Computed values

r²SCAN predicts that tetragonal YC2 (I4/mmm) has a cell volume V of 83.58 Å³ and a number of atoms in the cell of 6.